DFT (PBEsol) gives the tetragonal Nb2S(100) surface (P4/nmm) (5.0 Å thin film) a density of electronic states g(E) within roughly 0.2 eV on either side of the Fermi level of 0.866 states/eV per atom.
r2SCAN+rVV10 gives tetragonal Ba2RuIrGe2 (P-4m2) a zz component of the Ba electric-field-gradient tensor in its principal axis system of -2.06 ×10²¹ V/m², a quadrupole asymmetry parameter for barium of 0.40, an absolute value of eQV_zz/h at the barium nucleus of 11.7 MHz, a highest NQR transition frequency for Ba of 6.02 MHz and a quadrupole asymmetry parameter for ruthenium of 0.00.
r2SCAN meta-GGA gives γ-Ni31Si12 an elastic shear modulus of 75.7 GPa, a Young's modulus of elasticity of 204 GPa, a Poisson ratio of 0.35, a mass density of 7.82 g/cc, a bulk modulus B of 223 GPa and a universal anisotropy of 0.09. Experimentally, it has a density of 7.58 g/cm³ (γ, Ni31Si12 type). Experimentally, Ni31Si12 (P321) has a Young's modulus of 177 GPa (average in polycrystalline thin film).
r2SCAN meta-GGA predicts that tetragonal Cs2Pb(NO3)2Cl2 (I41/amd) has a zz component of the N electric-field-gradient tensor in its principal axis system of 0.26 ×10²¹ V/m², a quadrupole asymmetry parameter for nitrogen of 0.03, an absolute value of eQV_zz/h at the nitrogen nucleus of 0.131 MHz, a highest NQR transition frequency for N of 0.099 MHz, a zz component of the Cl electric-field-gradient tensor in its principal axis system of 8.26 ×10²¹ V/m² and a quadrupole asymmetry parameter for chlorine of 0.32.
r2SCAN+rVV10 gives rhombohedral La8As3P3N (R-3m) a logarithmic derivative of the magnetic moment with respect to volume of 0.63 and a bulk modulus B of 72.1 GPa.
r2SCAN+rVV10 predicts that orthorhombic CH2N5Rb (Pnma) has an average electron effective mass of 9.40 m_e.
HSE06 hybrid DFT gives cubic Ra2AmWO6 (Fm-3m) a calculated smallest valence-to-conduction band separation at the same k-point of 0.34 eV.
r2SCAN meta-GGA gives monoclinic La2Ni2Cu3 (C2/m) a width of the hyperbolic region of 0.00 eV and a mean imaginary dielectric constant ε₂ due to interband transitions at wavelengths of 800 to 2500 nm of 45.